First-principles data

DFT-PBEsol predicts that CoNiPt₂ [Pmmm] (3/3 superlattice) has an average distance between Co and its 12 nearest neighbours of 2.631 angstrom.